{"formula": "MgSnO2(OH)2", "sg": "C2/m", "xc": "r2SCAN+rVV10", "volume [Å³ per atom]": 9.9}
{"formula": "KLiBaH4", "sg": "Cmcm", "xc": "DFT-r2SCAN", "energy above hull [meV/atom]": 34, "cohesive energy [eV/atom]": 2.47, "density [g/cm³]": 2.79}
{"formula": "F12 O1 Rb2 Zr3", "sg": "R-3m", "case": "at 600 kelvin", "xc": "DFT-r2SCAN", "cubic forces at classical thermal displacements percent of harmonic": 22, "four phonon percent of heat carrying phonons scattering": 18, "tunnelling percent of conductivity": 58}
{"formula": "chromium sesquisulfide", "sg": "R-3c", "xc": "r2SCAN shifted to the HSE06 gap", "refractive index at 589 nm (across c)": 4.16, "refractive index at 589 nm (along c)": 4.72}